formula, symmetry, system, method, remark, result
InPt8Ba3, R3m, -, r²SCAN, -, "In 5p electron count per atom (filled states) 1.8; indium 5p band centre (filled states only, Fermi level at zero) -3.96 eV"
Re24Mo5, I-43m, -, r²SCAN, -, unscreened Drude plasma energy 1.89 eV; opaque-surface solar absorptance α_sol 36 %; T_lum (film thickness 10 nm) 12 %; mean imaginary dielectric constant ε₂ due to interband transitions at wavelengths of 800 to 2500 nm 67
Na2NbF6, P42/mnm, -, HSE06, -, calculated band gap 2.43 eV
Sr3Si8P14, P21/c, -, r²SCAN, -, elastic constant C46 -7.1 GPa
C18H18Br2N2O2, P-1, -, HSE06, -, calculated minimum vertical gap between the valence and conduction bands 4.44 eV; calculated E_gap with SO coupling 4.42 eV
Zr5CS5, C2/m, -, r²SCAN, -, enthalpy of formation -1.69 eV atom⁻¹
Ga5Co2Zr, I4/mmm, -, r²SCAN, -, average Bader charge of Zr 1.31 e; average Bader charge of Co -0.38 e; average Bader charge of Ga -0.11 e
Al6Pd4Nb3Hf3, Amm2, -, HSE12s, -, average DOS within approximately ±0.4 eV of the Fermi level 0.427 states/eV per atom; mixing energy relative to Hf3Pd2Al3 and Nb3Pd2Al3 in the P-62m structure 19.11 meV/atom
CoCu2In4, R-3m, -, HSE06, doubtful, mean atomic volume 19.2 Å³/atom
Mn(SO4)2, R3, -, r²SCAN+U, -, electron mass m* in the basal (ab) plane 2.8 mₑ; electron effective mass along the c axis 2.7 mₑ
CdHfO3, R3c, R3 order with 100% unlike pairs, LDA, doubtful: it includes the strain energy of another functional's geometry, energy relative to the ordered R-3 structure -14.83 meV/atom
Ni2Ca3P3, Cmcm, -, r²SCAN, -, unscreened Drude plasma energy 3.62 eV; unscreened plasma energy (minimum over polarisation directions) 2.20 eV; lowest volume plasmon energy Ep 15.87 eV; opaque-surface solar absorptance α_sol 58 %; T_lum (film thickness 10 nm) 54 %; hyperbolic window width 0.00 eV
Sn2AuIrLa, P4/nmm, -, r²SCAN, -, mean atomic volume 23.1 Å³/atom
chromatite (CrCaO4), -, (100) surface, "HSE06, as a correction to r²SCAN+rVV10", -, surface HSE06-calculated ionization energy (IE) 8.59 eV; surface HSE06 electron affinity 4.91 eV
Pb5SnSiO8, Imm2, -, PBEsol, -, enthalpy of formation -1.50 eV atom⁻¹
Zn3Pd3ZrMg5, Imm2, -, PBEsol, -, lowest optical-branch frequency at the BZ center (negative for an imaginary mode) 22.85 1/cm
ZnBaPF, P4/nmm, "(102) surface, ZnF termination above Ba, from the bulk band edges", HSE06, -, surface ionisation energy 3.79 eV
SnNi2Ti2, Cmmm, -, r²SCAN, -, interband imaginary permittivity ε″ at 3 eV 18; interband imaginary permittivity ε″ at 5 eV 9.1
Sc2BeCO2, P6_3mc, (10-11) surface, r²SCAN, may be polar, surface energy γ 1.65 J m-2
AmBr2F, Cm, -, r²SCAN+rVV10, -, net spin moment 0.00 μ_B/atom
ZnRu6Fe, P4/mmm, -, PBEsol+DMFT, -, max. long-lived d moment (PM state) 0.557 μB; max. instantaneous d moment 1.972 μB; mass enhancement m*/m 1.327
GaCaGe, C2/m, -, r²SCAN, -, average Bader charge of Ca 1.35 e; average Bader charge of Ga -0.22 e; average Bader charge of Ge -1.13 e
Ba4B2ON4, Cmce, "v_B, at the defect's most favorable μ limit", r²SCAN with HSE06 band edges, -, defect formation energy at the valence band maximum (q = +3) -3.00 eV; defect formation energy at the valence band maximum (q = +2) -2.77 eV; defect formation energy at the valence band maximum (q = +1) -1.34 eV; defect formation energy at the valence band maximum (q = 0) 1.32 eV; defect formation energy at the valence band maximum (q = -1) 4.28 eV; defect formation energy at the valence band maximum (q = -2) 7.63 eV
C7H7Cl2N, P21/c, -, r²SCAN+rVV10, -, mean Bader basin volume V_Bader of C 9.4 Å³; mean Bader basin volume V_Bader of H 6.1 Å³; mean Bader basin volume V_Bader of N 15.4 Å³; mean Bader basin volume V_Bader of Cl 28.5 Å³